N3 Ta2 (P-4m2, tetragonal) / r²SCAN / phonon-limited resistivity at 300 K: 63 μΩ cm
Al2 Mo1 N2 Ti3 (P3m1, trigonal) / GGA-PBEsol / phonon-limited resistivity at 300 K: 24 μΩ cm